Calculated properties

At the PBEsol+DMFT level, AuV (P2₁/m, No. 11) shows a linear specific heat coefficient γ of 5.228 mJ/(mol K²).
According to r²SCAN, Pt₂Fe₃ (P4/mmm, No. 123) has an E_hull of 16 meV/atom, a cohesive energy of 5.34 eV atom⁻¹, an electronic density of states at the Fermi level N(EF) of 0.63 per eV per atom, a bare Sommerfeld coefficient of 7.40 mJ/(mol K²), a crystal density of 13.69 g/cc and a ΔHf (incl. SOC) of -0.260 eV atom⁻¹.
According to r2SCAN+rVV10, TaTe₃ (P2₁/m, No. 11) has an E_hull of 1 meV/atom, a cohesive energy of 4.31 eV atom⁻¹, an electronic density of states at the Fermi level N(EF) of 0.21 per eV per atom, a bare Sommerfeld coefficient of 2.00 mJ/(mol K²), a crystal density of 8.48 g/cc and a ΔHf (incl. SOC) of -0.338 eV atom⁻¹.
According to PBEsol+DMFT, VSiGe (P3₁12, No. 151) has a linear specific heat coefficient γ of 7.122 mJ/(mol K²).
At the r²SCAN level, ThScCBi (P4/nmm) shows an E_hull of 40 meV/atom, a cohesive energy of 5.65 eV atom⁻¹, an electronic density of states at the Fermi level N(EF) of 0.25 per eV per atom, a bare Sommerfeld coefficient of 2.40 mJ/(mol K²), a crystal density of 8.53 g/cc and a ΔHf (incl. SOC) of -0.677 eV atom⁻¹.
At the r²SCAN level, Ra2CaOsO6 (Fm-3m) shows an E_hull of 0.0 meV/atom, a cohesive energy of 5.49 eV atom⁻¹, an electronic density of states at the Fermi level N(EF) of 0.53 per eV per atom, a bare Sommerfeld coefficient of 12.6 mJ/(mol K²), a crystal density of 8.53 g/cc and a ΔHf (incl. SOC) of -2.478 eV atom⁻¹.
According to r²SCAN, RhHfP (P2₁/m, No. 11) has an E_hull of 16 meV/atom, a cohesive energy of 6.37 eV atom⁻¹, an electronic density of states at the Fermi level N(EF) of 0.25 per eV per atom, a bare Sommerfeld coefficient of 1.77 mJ/(mol K²), a crystal density of 11.54 g/cc and a ΔHf (incl. SOC) of -1.300 eV atom⁻¹.
According to r²SCAN, Pt₅Ni₅La₂ (Pmmm, No. 47) has an E_hull of 73 meV/atom, a cohesive energy of 5.55 eV atom⁻¹, an electronic density of states at the Fermi level N(EF) of 0.66 per eV per atom, a bare Sommerfeld coefficient of 18.6 mJ/(mol K²), a crystal density of 12.9 g/cc and a ΔHf (incl. SOC) of -0.568 eV atom⁻¹.
According to r²SCAN, Al₂GeS (I4̄2d, No. 122) has an entropy of lattice vibrations at 50 K of 8.0 J/(mol K), an entropy of lattice vibrations at 100 K of 28.8 J/(mol K), an entropy of lattice vibrations at 200 K of 70.4 J/(mol K), an entropy of lattice vibrations at 298 K of 103.2 J/(mol K), an entropy of lattice vibrations at 600 K of 168.0 J/(mol K) and an entropy of lattice vibrations at 1000 K of 218.0 J/(mol K).
According to PBEsol+DMFT, Ti5Si (Cmmm) has a linear specific heat coefficient γ of 17.316 mJ/(mol K²).
According to r2SCAN+U, MnCoP₂O₇ (P1, No. 1) has a heat capacity Cv at 50 K of 29 J/(mol K), a heat capacity Cv at 100 K of 77 J/(mol K), a heat capacity Cv at 200 K of 143 J/(mol K), a heat capacity Cv at 298 K of 183 J/(mol K), a heat capacity Cv at 600 K of 238 J/(mol K) and a heat capacity Cv at 1000 K of 260 J/(mol K).
According to r²SCAN, PdTiO4 (Cmmm) has an entropy of lattice vibrations at 50 K of 3.6 J/(mol K), an entropy of lattice vibrations at 100 K of 18.0 J/(mol K), an entropy of lattice vibrations at 200 K of 58.8 J/(mol K), an entropy of lattice vibrations at 298 K of 97.2 J/(mol K), an entropy of lattice vibrations at 600 K of 184.8 J/(mol K) and an entropy of lattice vibrations at 1000 K of 257.4 J/(mol K).
According to PBEsol+DMFT, InNb₃ (P6₃/mmc, No. 194) has a linear specific heat coefficient γ of 12.552 mJ/(mol K²).
According to r2SCAN+rVV10, NaSbPo2 (C2/c) has an E_hull of 7 meV/atom, a cohesive energy of 2.58 eV atom⁻¹, an electronic density of states at the Fermi level N(EF) of 0.015 per eV per atom, a bare Sommerfeld coefficient of 0.16 mJ/(mol K²), a crystal density of 6.86 g/cc and a ΔHf (incl. SOC) of -0.325 eV atom⁻¹.
According to r²SCAN, Ga₃Ni₄V (P4/mmm, No. 123) has an E_hull of 56 meV/atom, a cohesive energy of 4.28 eV atom⁻¹, an electronic density of states at the Fermi level N(EF) of 0.53 per eV per atom, a bare Sommerfeld coefficient of 9.92 mJ/(mol K²) and a crystal density of 8.58 g/cc.
According to r²SCAN, Mg2PtSi (P63/mmc) has an entropy of lattice vibrations at 50 K of 9.6 J/(mol K), an entropy of lattice vibrations at 100 K of 34.0 J/(mol K), an entropy of lattice vibrations at 200 K of 80.0 J/(mol K), an entropy of lattice vibrations at 298 K of 114.0 J/(mol K), an entropy of lattice vibrations at 600 K of 180.0 J/(mol K) and an entropy of lattice vibrations at 1000 K of 230.0 J/(mol K).